First-principles data

Within DFT-r2SCAN, Ga7BN8 (Cm) is found to have an upper-bound estimate of the polarization reversal barrier Eb of 369 meV per atom, an intrinsic coercive field Ec (upper bound) of 217 MV/cm and a total-energy difference E(nonpolar reference) − E(polar) of 310 meV per atom.
Within DFT-r2SCAN, Ag3MoO3F3 (R3) is found to have an upper-bound estimate of the polarization reversal barrier Eb of 317 meV per atom, an intrinsic coercive field Ec (upper bound) of 81.3 MV/cm and a total-energy difference E(nonpolar reference) − E(polar) of 317 meV per atom.